Simulation summary

GdPtSi (I4_1md) by r²SCAN => gadolinium 5d density of states at the Fermi energy per eV per gadolinium atom 0.62, gadolinium 4f density of states at the Fermi energy per eV per gadolinium atom 0.038, platinum 5d density of states at the Fermi energy per eV per platinum atom 0.23, silicon 3p density of states at the Fermi energy per eV per silicon atom 0.48
ZrZn11 (I4_1/amd) by r²SCAN => zirconium 4d density of states at the Fermi energy per eV per zirconium atom 1.12, zinc 3d density of states at the Fermi energy per eV per zinc atom 0.006
La2Pt4In3Ge (P-4m2) by r²SCAN => germanium 4p density of states at the Fermi energy per eV per germanium atom 0.29
ScPd5Te (P4/mmm) by r²SCAN => scandium 3d density of states at the Fermi energy per eV per scandium atom 0.37, palladium 4d density of states at the Fermi energy per eV per palladium atom 0.31, tellurium 5s density of states at the Fermi energy per eV per tellurium atom 0.15, tellurium 5p density of states at the Fermi energy per eV per tellurium atom 0.63
Sr3RhAg (P2_1/c) by r²SCAN => strontium 4d density of states at the Fermi energy per eV per strontium atom 0.44, rhodium 4d density of states at the Fermi energy per eV per rhodium atom 0.45, silver 4d density of states at the Fermi energy per eV per silver atom 0.017
Ba2PtAgZn (P2_1/m) by r²SCAN => barium 5d density of states at the Fermi energy per eV per barium atom 0.80, platinum 5d density of states at the Fermi energy per eV per platinum atom 0.20, silver 4d density of states at the Fermi energy per eV per silver atom 0.035, zinc 3d density of states at the Fermi energy per eV per zinc atom 0.006
Mg4AgIn7 (C2/m) by r²SCAN => silver 4d density of states at the Fermi energy per eV per silver atom 0.053, indium 5s density of states at the Fermi energy per eV per indium atom 0.13, indium 5p density of states at the Fermi energy per eV per indium atom 0.36
Ba4FeIr2O10 (Cmc2_1) by r²SCAN+U => barium 5d density of states at the Fermi energy per eV per barium atom 0.037, iron 3d density of states at the Fermi energy per eV per iron atom 0.044, iridium 5d density of states at the Fermi energy per eV per iridium atom 0.87, oxygen 2p density of states at the Fermi energy per eV per oxygen atom 0.18
Ni5Pt2Cu2 (C2/m) by r²SCAN => nickel 3d density of states at the Fermi energy per eV per nickel atom 1.16, platinum 5d density of states at the Fermi energy per eV per platinum atom 0.65, copper 3d density of states at the Fermi energy per eV per copper atom 0.25
NiPdTe6 (R-3) by r²SCAN+rVV10 => nickel 3d density of states at the Fermi energy per eV per nickel atom 0.36, palladium 4d density of states at the Fermi energy per eV per palladium atom 0.21, tellurium 5s density of states at the Fermi energy per eV per tellurium atom 0.020, tellurium 5p density of states at the Fermi energy per eV per tellurium atom 0.40
HfTi3Bi2 (C2/m) by r²SCAN => hafnium 5d density of states at the Fermi energy per eV per hafnium atom 0.63, titanium 3d density of states at the Fermi energy per eV per titanium atom 0.68, bismuth 6s density of states at the Fermi energy per eV per bismuth atom 0.010, bismuth 6p density of states at the Fermi energy per eV per bismuth atom 0.12
ZrNiSn (P63mc) by r²SCAN => zirconium 4d density of states at the Fermi energy per eV per zirconium atom 0.26, nickel 3d density of states at the Fermi energy per eV per nickel atom 0.17, tin 5s density of states at the Fermi energy per eV per tin atom 0.001, tin 5p density of states at the Fermi energy per eV per tin atom 0.059
SrRuSb2 (P4/nmm) by r²SCAN+rVV10 => strontium 4d density of states at the Fermi energy per eV per strontium atom 0.27, ruthenium 4d density of states at the Fermi energy per eV per ruthenium atom 0.58, antimony 5s density of states at the Fermi energy per eV per antimony atom 0.019, antimony 5p density of states at the Fermi energy per eV per antimony atom 0.31
La2Rh3Sn (R-3m) by r²SCAN => lanthanum 5d density of states at the Fermi energy per eV per lanthanum atom 0.43, lanthanum 4f density of states at the Fermi energy per eV per lanthanum atom 0.073, rhodium 4d density of states at the Fermi energy per eV per rhodium atom 0.36, tin 5s density of states at the Fermi energy per eV per tin atom 0.032, tin 5p density of states at the Fermi energy per eV per tin atom 0.37
CaScIn (Pnma) by r²SCAN => calcium 3d density of states at the Fermi energy per eV per calcium atom 0.012, scandium 3d density of states at the Fermi energy per eV per scandium atom 0.036, indium 5s density of states at the Fermi energy per eV per indium atom 0.00, indium 5p density of states at the Fermi energy per eV per indium atom 0.020
TiCrFe (Amm2) by r²SCAN => titanium 3d density of states at the Fermi energy per eV per titanium atom 0.57, chromium 3d density of states at the Fermi energy per eV per chromium atom 0.82, iron 3d density of states at the Fermi energy per eV per iron atom 0.59